{"compound": "wurtzite AlAs", "space_group": "P63mc, no. 186", "method": "DD-r²SCANH with spin-orbit coupling", "calculated bandgap energy [eV]": 2.6, "observed": "AlAs (zincblende, F-43m): band gap = 2.15 eV (298 K)"}